Calculations on a Hf vacancy in triclinic CaHfO7Ti2 (P-1) (atomic position 2i: 0.25, 1.0, 0.48) with r²SCAN with HSE06 band edges yield a (+1/0) CTL above the VBM of 1.52 eV, a (+1/0) CTL below the CBM of 3.11 eV, a (0/-4) CTL above the VBM of 1.99 eV and a (0/-4) CTL below the CBM of 2.64 eV. With r²SCAN with HSE06 band edges, we obtain for Si vacancy in SrY2Si3O10 (P-1) (site 2i at 0.17 0.23 0.04, in the growth that favours it most) (remark: further charges may be stable) a defect formation energy ΔHD,q (q = +4, EF = EV) of 3.13 eV, a defect formation energy ΔHD,q (q = +3, EF = EV) of 2.13 eV, a defect formation energy ΔHD,q (q = +2, EF = EV) of 2.65 eV, a defect formation energy ΔHD,q (q = +1, EF = EV) of 3.22 eV, a defect formation energy ΔHD,q (q = 0, EF = EV) of 5.17 eV and a defect formation energy ΔHD,q (q = -1, EF = EV) of 7.87 eV. With r2SCAN meta-GGA, we obtain for Pt9Ga2Sb (P4/mmm) a NN Pt–Ga separation of 2.72 Å, a dNN(Pt–Pt) of 2.76 Å and a NN Pt–Sb separation of 2.80 Å. Calculations on tetragonal BaMg2Pb2 (P4/nmm) with HSE06+SOC yield a thermoelectric power of the undoped crystal at 600 K with density-of-states scattering of -57 μV/K and a thermoelectric power of the undoped crystal at 900 K with density-of-states scattering of -70 μV/K.